{"compound": "ordered Cd0.75Hg0.25S", "space_group": "#160", "system": "biaxial ε_∥ = +3%, (11-20) plane", "method": "mBJ", "computed smallest direct gap [eV]": 1.552}